DFT results

When cubic LiPdAl$_{2}$ [Fm$\bar{3}$m, No. 225] is calculated with r²SCAN, the bulk modulus is 115 GPa.